At the r²SCAN level, TiV2C [P4/nmm, #129] shows a volume of the unit cell (Z = 2) of 97.76 Å³. At the LDA level, Sc2PbGe [Pm, #6] shows a unit cell volume (Z = 1) of 84.16 Å³.